| compound | space group | system | theory | remark | result |
|---|---|---|---|---|---|
| V3MoCr2 | P4/mmm | - | r2SCAN meta-GGA | - | plasma frequency 5.15 eV; rms band velocity at the Fermi level 3.99 ×10⁵ m/s; ρ0λ product 8.02 ×10⁻¹⁶ Ω m²; smallest principal plasma frequency 3.06 eV; Drude plasma energy (maximum over directions) 5.92 eV; product of resistivity and electron mean free path along the most favourable axis 6.10 ×10⁻¹⁶ Ω m² |
| Ba2Bi2O7 | Imma | conduction electrons | HSE06+SOC | - | max. power factor/τ (T = 300 K) 2.4 ×10¹⁰ W/(m K² s); max. power factor/τ (T = 600 K) 6.5 ×10¹⁰ W/(m K² s); max. power factor/τ (T = 900 K) 12 ×10¹⁰ W/(m K² s) |
| Sr2Cu3InGa4 | P-4m2 | - | r2SCAN meta-GGA | - | Bader volume averaged over Sr sites 18.6 Å^3; Bader volume averaged over Cu sites 18.6 Å^3; Bader volume averaged over In sites 23.4 Å^3; Bader volume averaged over Ga sites 20.6 Å^3 |
| K5Zr2F13 | C2/m | - | r2SCAN meta-GGA | - | energy above the convex hull 1 meV/atom; cohesion energy 4.98 eV per atom; theoretical density 3.06 g/cm^3 |
| Li3Hg2PtO6 | C2/m | - | r2SCAN meta-GGA | - | total magnetic moment per atom 0.00 μB per atom |
| InBiSe2 | R3m | - | PBE0 | - | mean atomic volume 30.3 Å3/atom |
| Sr2CaZn6 | P6/mmm | - | r2SCAN meta-GGA | - | L* (CIELAB colour) 86; redness (a*) 3; colour coordinate b* 2; CIELAB chroma 3 |
| NaCa2IO6 | P21/c | O vacancy, site 4e at 0.18 0.17 0.45 | r²SCAN with HSE06 band edges | further charges may be stable | zero-phonon line for electron capture in charge state +1 2.75 eV; reorganisation energy λ for electron capture by a centre of charge +1 1.49 eV; Eem (radiative e⁻ capture, initial charge +1) 1.26 eV; spectral width of the emission at room temperature (e⁻ capture, initial q = +1) 0.77 eV |
| MnTa2S6 | C2/m | - | r²SCAN+rVV10 shifted to the HSE06 gap | - | n∞ 4.07; high-frequency dielectric constant ε∞ 16.6; refractive index at a wavelength of 589 nm 3.33; optical anisotropy Δn in the long-wavelength limit 1.973; optical anisotropy Δn (589 nm) 0.544; direct-transition absorption onset at α = 1 × 10⁴ cm⁻¹ 0.62 eV |
| ScCr2Al4 | I4/mmm | - | r2SCAN meta-GGA | - | scandium electric field gradient (Vzz) 1.20 ×10²¹ V/m²; EFG asymmetry parameter η at the Sc site 0.00; abs(CQ) for Sc 6.36 MHz; max. NQR freq. (Sc) 1.36 MHz; chromium electric field gradient (Vzz) -2.88 ×10²¹ V/m²; EFG asymmetry parameter η at the Cr site 0.00 |
| V2Pt3Zn | P4/mmm | - | r2SCAN meta-GGA | - | frequency of the lowest Γ-point optical mode (negative values denote imaginary frequencies) 65.66 cm-1 |
| P21/m ZrSe3(101) on P21/c Ba2Bi2O5(100) | - | - | r²SCAN+rVV10 | - | work per unit area to separate the interface into two free surfaces 0.447 J/m^2; shortest interatomic distance across the interface 1.90 Å; interface dipole potential 1.71 eV |
| Nb2GaC MAX phase | P63/mmc | - | GGA-PBEsol | - | total magnetic moment per atom 0.00 μB per atom |
| C8H8CaO8 | P-1 | conduction electrons | HSE06+SOC | - | thermopower at 900 K for a doping level of 1e+18 cm⁻³ -716 μV K⁻¹; thermopower at 900 K for a doping level of 1e+19 cm⁻³ -518 μV K⁻¹; thermopower at 900 K for a doping level of 1e+20 cm⁻³ -321 μV K⁻¹; thermopower at 900 K for a doping level of 1e+21 cm⁻³ -136 μV K⁻¹ |
| LiNb6O12 | P21/c | - | r²SCANh | - | theoretical density 5.86 g/cm^3; energy above the convex hull of competing phases 69 meV/atom |
| amorphous B0.53Mg0.31Si0.16O1.09N0.223 | - | - | r²SCAN+rVV10 | a learned potential made the glass | density (d) 2.388 g/cm^3; Young's modulus 70.325 GPa; mean cation coordination number 3.765; average bond distance 1.702 Å; E_form -2.410 eV per atom |
| Al2SiO5 | Pnnm | N on O's site, site 4g at 0.42 0.64 0, in the growth that favours it most | r²SCAN with HSE06 band edges | further charges may be stable | defect formation enthalpy with the Fermi energy at midgap 1.86 eV |
| Sr2SnI6 | C2/m | - | PET-OMat-S+D3(BJ) (machine-learned potential) | - | heat of formation -1.62 eV per atom |
| wurtzite CdS | P63mc | sulfur on the cadmium site (S_{Cd}), at the allowed chemical potentials that minimize its formation energy | r²SCAN+rVV10 with HSE06 band edges | - | defect formation enthalpy with the Fermi energy at midgap 2.06 eV |
| Ba4Sn3MoO12 | I4/mmm | - | r²SCAN+U shifted to the HSE06 gap | - | ordinary refractive index at 589 nm 2.17; refractive index nc at 589 nm 2.12 |
| KTiCd5 | P4/nmm | - | r2SCAN meta-GGA | - | theoretical density 6.24 g/cm^3; energy above the convex hull of competing phases 98 meV/atom; cohesion energy 1.57 eV per atom; total density of states (TDOS) at EF 0.59 per eV per atom |
| Ca2VO4 | - | thin (010)-oriented layer, thickness: approx. 14 Å, indexing: ordered cell, substitution: Mg for outermost Ca | HSE12s | - | EA 2.79 eV |
| Ca2Au2Al3 | C2/m | - | r2SCAN meta-GGA | - | shear modulus 36.7 GPa; Young's modulus 93.2 GPa; lateral contraction ratio ν 0.27; theoretical density 6.29 g/cm^3; bulk modulus of elasticity 61.6 GPa; universal anisotropic index 1.0 |
| Pnma GdScO3(110) on 4H SiC(11-20) | - | - | r²SCAN+rVV10 | - | work per unit area to separate the interface into two free surfaces 2.89 J/m^2; shortest interatomic distance across the interface 1.69 Å; interface dipole potential -3.58 eV |
| P4/mmm Ba2Nb5O9(001) on F-43m InAs(100), fit 2 | - | - | r²SCAN+rVV10 | this method failed a lab check: work of separation | work per unit area to separate the interface into two free surfaces 1.12 J/m^2 |
| TmVO4 | I41/amd | - | r²SCAN+U | - | theoretical density 6.14 g/cm^3; energy above the convex hull of competing phases -149 meV/atom |
| amorphous Al58Mg42 oxide | - | - | r²SCAN+rVV10 | a learned potential made the glass | density (d) 3.076 g/cm^3; Young's modulus 139.577 GPa; mean cation coordination number 4.639; average bond distance 1.903 Å; E_form -3.108 eV per atom |
| Rb2Pt3NpS6 | Fmmm | - | r²SCAN+rVV10 | - | electron density-of-states effective mass 10 m₀; CB effective density of states at room temperature 7.9e+20 per cm³; energy separation to the next conduction band of the same spin 0.10 eV; mh* 4.6 m₀; valence band DOS mass 7.2 m₀; VB effective density of states at room temperature 4.8e+20 per cm³ |
| κ-Hf9Mo4Si(10-10) slab | - | top layer 2 Hf, then 2 Hf and, on the other side, top layer 2 Hf, then Si | r2SCAN meta-GGA | - | surface energy averaged over both terminations 2.18 J/m^2; azimuthally averaged mean surface stress (tensile > 0) 1.4 N/m |
| BaCu | R-3m | - | r²SCAN+rVV10 | - | optical absorption per unit volume of a small spherical particle in water between 400 and 700 nm 36 μm²/μm³; optical absorption per unit volume of a small spherical particle in water between 700 and 1350 nm 7.2 μm²/μm³ |
| NbCuSi | Pnma | - | r2SCAN meta-GGA | - | avg. Im ε_inter for λ from 800 to 2500 nm 38 |
| InAlAs2 channel with an amorphous Nd0.6Al0.4O1.5 dielectric | - | - | r²SCAN with hybrid band edges | a learned potential made the glass; this method failed its lab check; 4f levels left out | CBO (Nd0.6Al0.4O1.5 relative to InAlAs2) 1.884 eV; VBO (barrier for holes) 2.581 eV |